DFT results

Q: What does r2SCAN with spin–orbit coupling give for NaPZn (P4/nmm) (remark: The undoped crystal's own electrons and holes change the coefficient by 10 μV/K or more up to 10¹⁸ per cm³ at 900 K, and the second set's often at heavier doping and lower temperature too. Those values hang on the gap, and on giving electrons and holes the same relaxation time. r2SCAN usually makes a gap too narrow. HSE06 gives these bands a gap of 1.75 eV)?
A: The intrinsic S at 600 K is -264 uV/K and the intrinsic S at 900 K is -157 uV/K.

Task: estimate the HSE06 with spin–orbit coupling result for Zn2SnGeP4 (I-4).
Answer: intrinsic S at 900 K -74 uV/K